First-principles data

compound & symmetry & system & theory & result \\
\hline
MnSbSe$_{4}$ & #12 & at a temperature of 300 K & r2SCAN+rVV10 & cubic force at classical thermal amplitudes (% of harmonic) 20; four-phonon scattering as a percentage of all scattering of heat-carrying phonons 6; coherence contribution to lattice thermal conductivity in percent 1 \\
AuPt$_{5}$La$_{8}$ & #82 & - & DFT-r2SCAN & La 5d partial density of states at the Fermi level per eV per La atom 1.21; La 4f partial density of states at the Fermi level per eV per La atom 0.16; Pt 5d partial density of states at the Fermi level per eV per Pt atom 0.14; Au 5d partial density of states at the Fermi level per eV per Au atom 0.066 \\
C$_{12}$H$_{12}$N$_{2}$O$_{4}$ & #2 & - & r2SCAN+rVV10 & C$_{11}$ 16.7 GPa; C$_{12}$ 9.5 GPa; C$_{13}$ 15.7 GPa; C$_{22}$ 49.3 GPa; C$_{23}$ 18.7 GPa; C$_{33}$ 87.3 GPa \\
Ru$_{3}$Ti$_{2}$As$_{2}$ & #160 & carbon-for-arsenic substitution, 3a site at (0, 0, 0.25) & DFT-HSE06 & (0/−) charge transition level above the VBM 0.00 eV; (0/−) charge transition level below the CBM 0.89 eV \\
VY$_{2}$O$_{5}$ & #19 & - & r2SCAN+U & NN V–O separation 1.77 Å; NN Y–O separation 2.20 Å \\
C40 CrSi$_{2}$ & #180 & arsenic-for-silicon substitution, in the growth environment that most promotes this defect & r2SCAN with HSE06 band edges & energy of defect formation with the Fermi level at the gap centre 1.79 eV \\
Nd2TeO6 & P212121 & - & DFT-r2SCAN & main component V$_{zz}$ of the EFG tensor at Te -3.69 ×10²¹ V/m²; quadrupole asymmetry parameter for tellurium 0.71 \\
calcite-type ZnCO$_{3}$ & - & - & DFT-HSE06 & calculated VBM–CBM gap 5.8 eV \\
MoNb$_{5}$Ti$_{2}$ & #139 & (100)-oriented surface, film 9.1 angstroms in thickness & DFT-r2SCAN & density of states within about 0.2 eV of the Fermi energy 1.373 states/eV per atom \\
AlZn$_{7}$Eu$_{2}$ & #115 & -1% axial strain in the [110] direction & DFT-PBEsol & average lateral strain 0.337 % \\
Al$_{7}$Ag$_{5}$Ca & #44 & - & DFT-r2SCAN & color coordinate L* 85; CIELAB red-green coordinate a* 1; b* value -1; CIELAB chroma C* 2 \\
BiYSr$_{2}$O$_{6}$ & #12 & - & r2SCAN shifted to the HSE06 gap & real part of the refractive index for E ∥ b at 589 nm 2.01; 589 nm index of refraction with vibration direction approximately normal to (100) 2.02; 589 nm refractive index for polarization 9° off the c-axis 2.03 \\